r2SCAN predicts that TaWSi (Pnma) has a net magnetic moment per formula unit of 0.00 μB.

HSE06 predicts that Na2GeO3 (Cmc21) has a net magnetic moment per formula unit of 0.00 μB.

r²SCAN+rVV10 gives InSiPS2 (C2221) a net magnetic moment of 0.00 μB/formula unit.

r2SCAN gives Ti3MnPd12 (P4/mmm) a total spin moment per formula unit of 4.49 μB.

r²SCAN+rVV10 gives CsTlSn2S3 (C2) a total spin moment per formula unit of 0.00 μB.

r2SCAN gives PrZn3WN5 (P213) (remark: 4f moments left out) a magnetic moment of 0.00 μB/formula unit.

r2SCAN gives Ba3NiPt5 (P-3m1) a magnetic moment per formula unit of 0.00 μB.

r2SCAN predicts that ErIrO4 (P21/c) (remark: 4f moments left out) has a total spin moment of 0.00 μB per formula unit.